Calculated properties

DFT-LDA run on TiIn (Pm-3m) (remark: doubtful) finished: magnetic moment = 0.00 μB per formula unit
r²SCAN+rVV10 run on NiTeSe5 (P1) finished: magnetic moment = 0.06 μB per formula unit
r²SCAN+rVV10 run on NH4Na2I3 (I-42m) finished: magnetic moment = 0.00 μB per formula unit
DFT (PBE) run on SnVS2Se2 (P-3m1) (remark: another spin order may be lower) finished: magnetic moment = 1.04 μB per formula unit